Calculated properties

HSEsol run on Sc₅In₂N₇ (space group C2/m), C2/m configuration, 38% heteroatomic pairs finished: calculated band-gap energy = 1.9 eV
DFT-r2SCAN run on MgRh3Al2 (space group P-3m1) finished: elastic constant C11 = 331 GPa, elastic constant C12 = 113 GPa, elastic constant C13 = 112 GPa, elastic constant C33 = 329 GPa, elastic constant C44 = 108 GPa, elastic constant C14 = -0.2 GPa
DFT-r2SCAN run on NbV₄Mo₃ (space group Pmmm) (remark: metallic, and in good metals electrons carry most of the heat) finished: B/G = 6.00, longitudinal sound velocity = 5.67 km s⁻¹, sound velocity v_T (shear mode) = 2.10 km s⁻¹, Debye sound velocity v_D = 2.38 km s⁻¹, Debye temperature T_D = 290 K, theoretical minimum κ_L = 0.92 W m-1 K-1
DFT-r2SCAN run on HfW₃Fe₈ (space group P3m1) finished: volume = 13 Å3/atom
DFT-HSE06 run on Sn₂Sb₂Se₅ (space group Pnma) finished: magnetic moment per atom = 0.0 μ_B/atom
DFT-r2SCAN run on MgPd5As (space group P4/mmm), (100) surface, ending in Pd3As over MgPd2 and, on the other side, ending in MgPd2 over Pd3As finished: mean surface energy γ = 1.50 J/m^2, average tensile surface stress (τ_11 + τ_22)/2 = 1.4 N/m
DFT-r2SCAN run on Co₃Ge (space group Fm3̄m) finished: volume = 11 Å3/atom
r2SCAN+rVV10 with HSE06 band edges run on tetragonal ZnCN₂(110)/cubic Si(100) junction, coincidence cell 2 finished: VBO (ZnCN₂ − Si) = -2.66 eV, CBO (ZnCN₂ − Si) = 1.15 eV
DFT-r2SCAN run on LaAu₈Ga₄ (space group I4/mmm) finished: magnitude of the Ga quadrupole coupling constant = 11.1 MHz, highest-frequency Ga NQR line = 5.62 MHz
DFT-r2SCAN run on TiFePtZn (space group F4̄3m) finished: formation enthalpy = -0.5 eV/atom
r2SCAN+U run on FeAlO₃ (space group C2/m) finished: formation enthalpy = -2.5 eV/atom
DFT-r2SCAN run on IrPt₂Zn₄ (space group Cmmm) finished: ε_2 at 3 eV excluding the intraband (Drude) term = 8.3, ε_2 at 5 eV excluding the intraband (Drude) term = 6.8